First-principles data

[PBEsol+U] Ni1 O8 P2 V1 (P2₁/m, No. 11): highest polar longitudinal frequency = 1269 cm-1
[DFT (r2SCAN)] ordered ZnSe₀.₈S₀.₂ (R3m, No. 160): highest polar longitudinal frequency = 329 cm-1
[DFT (r2SCAN)] F7 K1 Sc2 (Cmmm, No. 65): highest polar longitudinal frequency = 651 cm-1
[r2SCAN+U and HSE06] Mg2VWO6 (P1): highest polar longitudinal frequency = 811 cm-1